- In2GaAs3 (C2/m), +2% biaxial strain in the (001) plane, other dimensions held: TASK D(E) averaged from about 0.4 eV below to about 0.4 eV above E_F 0.273 states/eV per atom
- BaCaAu10 (Pmmm): r2SCAN+SOC D(E) averaged from about 0.4 eV below to about 0.4 eV above E_F 0.350 states/eV per atom
- tetragonal TiNb2 (I4/mmm): optB86b-vdW D(E) averaged from about 0.4 eV below to about 0.4 eV above E_F 1.605 states/eV per atom
- monoclinic Sc4Mn2Fe2Si3Ge (Pm), +3% biaxial strain in the (010) plane, other dimensions held: DFT-PBEsol D(E) averaged from about 0.4 eV below to about 0.4 eV above E_F 0.790 states/eV per atom, spin polarization ratio near the Fermi energy -8.03 %, max. atomic spin moment m_s 1.804 μ_B, strain energy E_s 22.81 meV per atom, average in-plane stress (σ_xx + σ_yy)/2 (tensile > 0) 7.646 GPa
- orthorhombic Au9CuAg2 (Cmmm), at 16 GPa: HISS D(E) averaged from about 0.4 eV below to about 0.4 eV above E_F 0.201 states/eV per atom
- Fe5Co6Al (Immm): hybrid DFT (HSE06) D(E) averaged from about 0.4 eV below to about 0.4 eV above E_F 0.118 states/eV per atom, spin polarization ratio near the Fermi energy 91.75 %, max. atomic spin moment m_s 3.253 μ_B
- tetragonal Ni9ZnSi2 (P4/mmm): DFT (r2SCAN) D(E) averaged from about 0.4 eV below to about 0.4 eV above E_F 0.939 states/eV per atom
- C11b Cr2Al (I4/mmm): GAM D(E) averaged from about 0.4 eV below to about 0.4 eV above E_F 0.851 states/eV per atom
- rhombohedral Nb3Ru4In (R-3m), Pt at the Ru position (next to 1 In, 7 Nb and 6 Ru), 1 in 16: DFT (r2SCAN) D(E) averaged from about 0.4 eV below to about 0.4 eV above E_F 0.753 states/eV per atom
- Ca2Pt3PdZn4 (C222), Cu substituting for Zn (site 2 of 3), 1 in 12: DFT-PBEsol (remark: doubtful: it relaxed to a cell whose proportions differ from the given one's by over 8%) D(E) averaged from about 0.4 eV below to about 0.4 eV above E_F 0.291 states/eV per atom
- triclinic Co4FePtNi12 (P-1), +2% uniaxial strain along [100]: HSE12 D(E) averaged from about 0.4 eV below to about 0.4 eV above E_F 0.179 states/eV per atom, spin polarization ratio near the Fermi energy 7.31 %, max. atomic spin moment m_s 3.414 μ_B
- D022 VPt3 (I4/mmm), Fe at the Pt position (site 2 of 2), 1 in 24: r2SCAN+rVV10 D(E) averaged from about 0.4 eV below to about 0.4 eV above E_F 0.821 states/eV per atom, spin polarization ratio near the Fermi energy 27.85 %, net spin magnetisation per cell 12.5 μ_B, max. atomic spin moment m_s 3.373 μ_B
- hexagonal HfAgZn (P-62m): HSEsol D(E) averaged from about 0.4 eV below to about 0.4 eV above E_F 0.468 states/eV per atom
- Pt3Al (I4/mcm): HLE17 D(E) averaged from about 0.4 eV below to about 0.4 eV above E_F 0.532 states/eV per atom
- tetragonal In5AlP2As4 (P4mm): MS-B86bl D(E) averaged from about 0.4 eV below to about 0.4 eV above E_F 0.427 states/eV per atom
- trigonal CoAu2AgIn (P3m1), Pd at the Co position, 1 in 6: DFT-PBEsol D(E) averaged from about 0.4 eV below to about 0.4 eV above E_F 0.742 states/eV per atom, spin polarization ratio near the Fermi energy -47.97 %, net spin magnetisation per cell 7.009 μ_B, max. atomic spin moment m_s 1.420 μ_B
- trigonal CaPdIn (P31m), Pt at the Pd position (next to 3 Ca and 6 In), 1 in 9: DFT (r2SCAN) D(E) averaged from about 0.4 eV below to about 0.4 eV above E_F 0.461 states/eV per atom
- tetragonal Ti2CrCoPt2Al2 (P-4m2): DFT (r2SCAN) (remark: doubtful) D(E) averaged from about 0.4 eV below to about 0.4 eV above E_F 0.380 states/eV per atom, spin polarization ratio near the Fermi energy 85.75 %, max. atomic spin moment m_s 1.594 μ_B
- Hf4AuS8 (I-4m2), neutral S vacancy (4-fold site), 26-atom cell: DFT (r2SCAN) D(E) averaged from about 0.4 eV below to about 0.4 eV above E_F 0.312 states/eV per atom
- CsSnSb (C2/m): hybrid DFT (HSE06) D(E) averaged from about 0.4 eV below to about 0.4 eV above E_F 0.097 states/eV per atom
- tetragonal Rh3Co2 (I4/mmm): DFT (r2SCAN) D(E) averaged from about 0.4 eV below to about 0.4 eV above E_F 1.062 states/eV per atom, spin polarization ratio near the Fermi energy -30.16 %, max. atomic spin moment m_s 2.244 μ_B
- Ca3MgN (Pm-3m): vdW-DF-cx D(E) averaged from about 0.4 eV below to about 0.4 eV above E_F 0.685 states/eV per atom
- Fe3Ge (Pm-3m), Bi substituting for Fe, 4.17% Bi: DFT-PBEsol D(E) averaged from about 0.4 eV below to about 0.4 eV above E_F 1.073 states/eV per atom, spin polarization ratio near the Fermi energy -46.38 %, net spin magnetisation per cell 44.35 μ_B, max. atomic spin moment m_s 2.233 μ_B
- trigonal V2SnO6 (P-31m): DFT-PBEsol D(E) averaged from about 0.4 eV below to about 0.4 eV above E_F 0.496 states/eV per atom, spin polarization ratio near the Fermi energy 63.29 %, max. atomic spin moment m_s 0.810 μ_B
- cubic ScHfMo4 (F-43m), Nb at the Mo position, 1 in 16: BLYP D(E) averaged from about 0.4 eV below to about 0.4 eV above E_F 0.895 states/eV per atom
- tetragonal FeCo2Ge (P4/mmm): DFT (LDA) D(E) averaged from about 0.4 eV below to about 0.4 eV above E_F 1.097 states/eV per atom, spin polarization ratio near the Fermi energy -60.40 %, max. atomic spin moment m_s 2.596 μ_B
- MgZr6Al (P4/mmm): DFT-PBEsol D(E) averaged from about 0.4 eV below to about 0.4 eV above E_F 0.929 states/eV per atom
- Mg4Sc5Au (P4/mmm), neutral Mg vacancy (8-fold site), 40-atom cell: SOGGA D(E) averaged from about 0.4 eV below to about 0.4 eV above E_F 1.139 states/eV per atom
- orthorhombic Ti16Cu2Ag9 (Fmm2), middle pair: r2SCAN+D3(BJ)+SOC D(E) averaged from about 0.4 eV below to about 0.4 eV above E_F 0.746 states/eV per atom, pair interaction energy E_int (negative values indicate attraction) -0.134 eV
- hexagonal Ti3Hf (P63/mmc): MS-PBEl D(E) averaged from about 0.4 eV below to about 0.4 eV above E_F 1.151 states/eV per atom
- monoclinic Fe3PtNi8 (P2/m): DFT-PBEsol D(E) averaged from about 0.4 eV below to about 0.4 eV above E_F 0.891 states/eV per atom, spin polarization ratio near the Fermi energy -57.82 %, max. atomic spin moment m_s 2.921 μ_B
- MoZr5N5 (C2/m): DFT-PBEsol D(E) averaged from about 0.4 eV below to about 0.4 eV above E_F 0.504 states/eV per atom